TlVS<sub>3</sub> in Cmc2<sub>1</sub>, No. 36 was studied in r2SCAN+rVV10, where its ΔH<sub>f</sub> equals -0.7 eV atom⁻¹. ordered Cd<sub>0.5</sub>Zn<sub>0.5</sub>S<sub>0.5</sub>Se<sub>0.5</sub> in R3m, No. 160 was studied in PET-OMAD-S (machine-learned potential), where its ΔH<sub>f</sub> equals -0.6 eV atom⁻¹. VNi<sub>3</sub>B<sub>4</sub> in P6<sub>3</sub>/m, No. 176 was studied in DFT (PBE), where its ΔH<sub>f</sub> equals -0.3 eV atom⁻¹. Within DFT (r2SCAN), BaSr<sub>2</sub>SnSe<sub>4</sub> in Cm, No. 8 is found to have a ΔH<sub>f</sub> of -1.9 eV atom⁻¹. Within DFT (r2SCAN), AgCuSn<sub>2</sub> in P-3m1, No. 164 (remark: doubtful: it includes the strain energy of another functional's geometry) is found to have a ΔH<sub>f</sub> of 0.1 eV atom⁻¹. Within hybrid DFT (HSE06), Cu<sub>2</sub>SiS<sub>3</sub> in Imm2, No. 44 is found to have a ΔH<sub>f</sub> of -0.6 eV atom⁻¹. Within r2SCAN+rVV10, MnFe<sub>2</sub>Cl<sub>7</sub> in P-1, No. 2 is found to have a ΔH<sub>f</sub> of -1.3 eV atom⁻¹. Within r2SCAN+rVV10, KLuSnO<sub>4</sub> in Pnma, No. 62 is found to have a ΔH<sub>f</sub> of -2.6 eV atom⁻¹. Ca<sub>2</sub>Co<sub>3</sub>Ge<sub>5</sub> in Ibam, No. 72 was studied in DFT (r2SCAN), where its ΔH<sub>f</sub> equals -0.4 eV atom⁻¹. Within DFT (r2SCAN), Cr2AlC MAX phase in P63/mmc is found to have a ΔH<sub>f</sub> of -0.1 eV atom⁻¹. Within vdW-DF-cx, AgNi<sub>2</sub>Sn in Fm-3m, No. 225 is found to have a ΔH<sub>f</sub> of 0.0 eV atom⁻¹. Within r2SCAN+D4, BiCl<sub>3</sub> in Pnma, No. 62 is found to have a ΔH<sub>f</sub> of -1.2 eV atom⁻¹. Experimentally, BiCl3 (phase not stated) has a formation enthalpy of -379.1 kJ/mol (298 K). Within hybrid DFT (HSE06), Ba<sub>2</sub>Pt<sub>2</sub>S in R-3m, No. 166 is found to have a ΔH<sub>f</sub> of -1.4 eV atom⁻¹. La2ScAlO6 in R-3 was studied in SCAN, where its ΔH<sub>f</sub> equals -3.8 eV atom⁻¹. YbNbO<sub>4</sub> in C2/c, No. 15 was studied in DFT (r2SCAN), where its ΔH<sub>f</sub> equals -3.3 eV atom⁻¹. TaWAs<sub>4</sub> in Cm, No. 8 was studied in DFT (LDA), where its ΔH<sub>f</sub> equals -0.3 eV atom⁻¹. Ta<sub>2</sub>WC<sub>3</sub> in P6<sub>3</sub>/mmc, No. 194 was studied in DFT (r2SCAN), where its ΔH<sub>f</sub> equals -0.4 eV atom⁻¹. Within DFT (r2SCAN), rhombohedral As<sub>2</sub>Te<sub>3</sub> is found to have a ΔH<sub>f</sub> of 0.0 eV atom⁻¹. In the lab, As2Te3 (C2/m) shows a formation enthalpy of -9 kcal/mol, or -0.0781 eV/atom (298 K). Within DFT (PBEsol), TiAl<sub>2</sub>Si in I-4m2, No. 119 is found to have a ΔH<sub>f</sub> of -0.4 eV atom⁻¹. TiCoIrBe in F-43m, No. 216 was studied in DFT (r2SCAN), where its ΔH<sub>f</sub> equals -0.6 eV atom⁻¹. Within r2SCAN+rVV10, Cr<sub>2</sub>Se<sub>3</sub> in C2/m, No. 12 is found to have a ΔH<sub>f</sub> of -0.8 eV atom⁻¹. In the lab, Cr2Se3 (γ) shows a formation enthalpy of -246.7 kJ/mol, or -0.51138 eV/atom (298 K). Within DFT (LDA), Ti<sub>2</sub>VC<sub>2</sub>N in I4mm, No. 107 is found to have a ΔH<sub>f</sub> of -1.2 eV atom⁻¹. LiCaLaIr3 in R3m was studied in DFT (r2SCAN), where its ΔH<sub>f</sub> equals -0.5 eV atom⁻¹. Within DFT (r2SCAN), HfMnSi2 in Pbam is found to have a ΔH<sub>f</sub> of -0.6 eV atom⁻¹. Within DFT (r2SCAN), Re<sub>2</sub>RhAl<sub>2</sub> in I4/mmm, No. 139 (spin polarisation off) is found to have a ΔH<sub>f</sub> of -0.6 eV atom⁻¹. Within PET-OMat-S (machine-learned potential), ordered Ga<sub>0.25</sub>Al<sub>0.75</sub>P<sub>0.5</sub>As<sub>0.5</sub> in P-4m2, No. 115 is found to have a ΔH<sub>f</sub> of -0.5 eV atom⁻¹. Within DFT (r2SCAN), HgPd2PtS4 in P21/c is found to have a ΔH<sub>f</sub> of -0.4 eV atom⁻¹. Sc2YN3 in I4/mmm was studied in DFT (PBEsol), where its ΔH<sub>f</sub> equals -2.0 eV atom⁻¹. Within DFT (r2SCAN), ordered Sc<sub>0.5</sub>Ga<sub>0.5</sub>N in P3m1, No. 156 is found to have a ΔH<sub>f</sub> of -1.2 eV atom⁻¹. Within DFT (PBE), Ga3SbS4 in I4/mmm is found to have a ΔH<sub>f</sub> of -0.3 eV atom⁻¹. BaMnI4 in #141 was studied in r2SCAN+U, where its ΔH<sub>f</sub> equals -1.4 eV atom⁻¹. Within DFT (r2SCAN), KCu3S2 in C2/m is found to have a ΔH<sub>f</sub> of -0.6 eV atom⁻¹.